Simulation summary

formula  symmetry  method  result
MgZn3Se4  Cm  r2SCAN meta-GGA  unit-cell volume 378.0 Å³; number of atoms in the cell 16
LiBF4  Cmcm  PET-MAD-S 1.6 (machine-learned potential)  unit cell volume (Z = 4) 245.0 Å³
La2MnZnN  P4/mmm  r2SCAN meta-GGA  volume of the conventional unit cell (5 atoms) 106.7 Å³
AlPt5P  P4/mmm  MACE-MPA-0 (machine-learned potential)  volume of the unit cell 106.5 Å³; number of formula units Z 1; volume per atom 15.22 Å³
In7Zn2  P-31m  PET-OMat-S (machine-learned potential)  unit cell volume 228.9 Å³; number of formula units Z 1
Zr4PtPd3SiGe3  Pm  DFT (PBE)  volume of the unit cell 206.2 Å³; number of formula units Z 1
ZnCdTi2O6  R3  SevenNet-0 (machine-learned potential)  cell volume (hexagonal axes) 343.3 Å³; number of atoms in the cell 30
Hf6CrAl2  P-62m  r2SCAN meta-GGA  unit-cell volume (9 atoms) 180.2 Å³
Ca2SbPS6  Fm-3m  SevenNet-0 (machine-learned potential)  unit cell volume 916.0 Å³; number of atoms in the cell 40
La3Mg4Y  P4/mmm  r2SCAN meta-GGA  conventional cell volume 244.2 Å³; number of atoms in the cell 8
Co7RuNi2  P3m1  DFT (PBEsol)  unit cell volume 107.3 Å³; number of atoms in the cell 10
CuFe2O4  C2/m  r²SCAN+U  unit cell volume 157.1 Å³; number of atoms in the cell 14